MgLaLuO₄ (No. 107) by MACE-MPA-0 (machine-learned potential) → volume of the unit cell 178.2 Å³, number of formula units Z 2, volume per atom 12.73 Å³
TiGeSi₂O₈ (No. 143) by PET-OMAD-S (machine-learned potential) → cell volume 215.1 Å³, number of formula units Z 1
As₂S₃ (No. 166) by PET-MAD-S 1.6+D3(BJ) (machine-learned potential) → unit cell volume (hexagonal axes) 304.4 Å³, number of atoms in the cell 15
Ti₂AuZn (No. 123) by r2SCAN → volume of the conventional unit cell (4 atoms) 64.40 Å³, volume per atom 16.10 Å³
Sr₂MgCu (No. 65) by PET-MAD-S 1.6 (machine-learned potential) → unit-cell volume 251.4 Å³, number of atoms in the cell 8
ordered MgCl₁.₅Br₀.₅ (No. 25) by HSE06+D3(BJ) → unit-cell volume 158.1 Å³, number of atoms in the cell 6, volume per atom 26.36 Å³
Li2PtBr6 (P-31m) by r²SCAN+rVV10 → volume of the unit cell (9 atoms) 229.7 Å³, volume per atom 25.52 Å³
BaPbO2 (P3121) by r2SCAN → volume of the unit cell (Z = 3) 243.8 Å³, volume per atom 20.32 Å³
RbAlS2 (C2/c) by r2SCAN → conventional cell volume (Z = 4) 456.2 Å³
CsAuIn4 (P4/nmm) by r²SCAN+rVV10 → volume of the unit cell (12 atoms) 360.8 Å³
PbSi₅Se₈ (No. 12) by r²SCAN+rVV10 → unit cell volume (28 atoms) 606.6 Å³
TiRuAl₂ (No. 123) by LDA → conventional cell volume (Z = 1) 57.07 Å³, volume per atom 14.27 Å³
Al₄PAs₃ (No. 160) by r2SCAN → unit-cell volume (hexagonal axes) 533.9 Å³, number of formula units Z 3
MoNi₂Cu (No. 123) by PET-OMat-S (machine-learned potential) → unit cell volume 48.91 Å³, number of atoms in the cell 4, volume per atom 12.23 Å³
HfVGe (No. 139) by r2SCAN → unit-cell volume 199.4 Å³, number of formula units Z 4, volume per atom 16.62 Å³
SmTaO4 (Cmc21) by r2SCAN → conventional cell volume (24 atoms) 318.2 Å³, volume per atom 13.26 Å³